Ga5P2As3 (I-4m2) by DFT-PBEsol → energy of formation -0.35 eV per atom
Li-Tl-Bi compound Li₂TlBi (No. 194) by r²SCAN+rVV10 → shear modulus 22 GPa, Young's modulus 53 GPa
Ba₂P₂TeO₉ (No. 2), vacant Ba site, site 2i at 0.37 0.81 0.42 by r²SCAN with HSE06 band edges → unpaired electrons (charge -1) 1, unpaired electrons (charge -2) 0.00
La-Au-Ga compound LaAuGa (No. 62) by DFT-r2SCAN → electrons per atom (filled shells, La 5d) 2.1, band centre from the Fermi level (filled shells, La 5d) -2.47 eV, electrons per atom (filled shells, La 4f) 0.2, band centre from the Fermi level (filled shells, La 4f) -1.73 eV, electrons per atom (filled shells, Au 5d) 9.5, band centre from the Fermi level (filled shells, Au 5d) -4.88 eV
aluminum selenide (Al₂Se₃) (No. 9), F substitutional on Se, site 4a at 0.2 0.09 0.63 by r²SCAN with HSE06 band edges → zero phonon line (hole capture at charge 0) 1.81 eV, relaxation energy (hole capture at charge 0) 1.18 eV, mean phonon energy (hole capture at charge 0) 30 meV, lower bound on the Huang Rhys factor (hole capture at charge 0) 38.6, classical barrier to nonradiative capture (hole capture at charge 0) 0.09 eV, emission peak if radiative (hole capture at charge 0) 0.63 eV
C₁₀H₁₂N₂O₁₁S₂U (No. 2) by r²SCAN+rVV10 → electrons per atom (filled shells, U 5f) 2.6, band centre from the valence band top (filled shells, U 5f) -1.81 eV, electrons per atom (filled shells, C 2p) 2.8, band centre from the valence band top (filled shells, C 2p) -4.76 eV, electrons per atom (filled shells, O 2p) 4.8, band centre from the valence band top (filled shells, O 2p) -2.70 eV
Mg-Y-Lu-In compound Mg₂Y₂LuIn (No. 164), -0.75% biaxial strain in the (0001) plane by OFR2 → volume 25.2 Å³ per atom
lanthanum cobalt rhodium nitride La₂CoRhN (No. 123) by DFT-r2SCAN (remark: metallic, and in good metals electrons carry most of the heat) → bulk over shear modulus 2.72, longitudinal sound speed 4.57 km/s, transverse sound speed 2.27 km/s, mean sound speed 2.55 km/s, Debye temperature 283 K, minimum lattice thermal conductivity 0.70 W/(m K)
MgZrN2 (I41/amd), (100) surface, ending in MgZrN2 over MgZrN2 by DFT-r2SCAN → surface energy 1.31 J/m²
BaScO₂F (No. 123) by DFT-HSE06 → theoretical least direct gap 5.25 eV, theoretical band gap with spin-orbit coupling 4.83 eV
wurtzite aluminum nitride, O-N pair (O_N–Nᵢ) by PBE0 (remark: O_N–N_i(+3) is lower with its parts further apart; the host may rearrange around O_N–N_i(+3)) → binding energy (positive if they attract) (O_N(+1) + N_i(+2) → O_N–N_i(+3)) -1.58 eV
sodium manganese titanium sulfide NaMnTiS₃ (No. 2) by DFT-HSE06 → theoretical band gap 1.62 eV
Ga₃AlPAs₃ (No. 156) by PET-OMat-S+D3(BJ) (machine-learned potential) (remark: without LO-TO splitting) → top optical phonon 377 cm⁻¹
δ-potassium hexafluoroaluminate by DFT-r2SCAN → nearest neighbours (Al–F) 1.81 Å, nearest neighbours (K–F) 2.47 Å
CrVO4-type thallium(III) phosphate by DFT-r2SCAN → energy above hull 0.0 meV/atom, cohesive energy 4.57 eV/atom, density 6.31 g/cm³, formation energy with spin-orbit coupling -1.744 eV/atom
iron indium aluminum oxide FeIn₂AlO₆ (No. 146) by r²SCAN+U and HSE06 → largest shear thickness coupling k2 4.0 %, largest clamped film e31f 0.32 C/m², largest harvesting figure 0.83 GPa
Sc5Zn2Te (I4/mcm) by DFT-r2SCAN → electrons outside the atoms per formula unit 0.31
ytterbium manganese fluoride YbMnF₅ (No. 15) by r²SCAN+U → hole mass (along c) 2.1 m_e, hole mass (normal to the bc plane) 7.5 m_e, hole mass (along b) 12 m_e
potassium silver manganese chloride K₃AgMn₂Cl₈ (No. 164) by r²SCAN+U+rVV10 shifted to the HSE06 gap → refractive index at 589 nm (across c) 1.68, refractive index at 589 nm (along c) 1.73
BaPd(IO₃)₄ (No. 1) by DFT-r2SCAN → shear modulus 17.7 GPa, Young's modulus 42.0 GPa, Poisson ratio 0.19, density 5.15 g/cm³, hydrostatic bulk modulus 20.9 GPa, universal anisotropy index 1.0
amorphous Zn₂₁.₁Ga₁₁.₄Si₇.₂Ge₂.₅O₅₇.₇ by r²SCAN+rVV10 (remark: a learned potential made the glass; this method failed its lab check; its conductivities tend to be low) → Allen-Feldman thermal conductivity at 300 K 0.704 W/(m K), thermal diffusivity at 300 K 0.286 mm²/s
copper tungsten nitride CuW₈N₁₂ (No. 149) by DFT-r2SCAN → energy of formation -0.43 eV per atom
monoclinic zirconia (No. 14), C-F pair (C_O–Fᵢ) by DFT-HSE06 (remark: C_O–F_i(0) can rearrange into a lower defect; the host may rearrange around C_O–F_i(0); C_O–F_i can rearrange into a lower defect) → net spin moment (charge 0) 1 μB
strontium nickel carbide SrNi₂C₂ (No. 6) by DFT-r2SCAN → density 5.71 g/cm³, energy above competing phases 41 meV/atom, cohesive energy 5.37 eV/atom, states at Fermi level 0.26 per eV per atom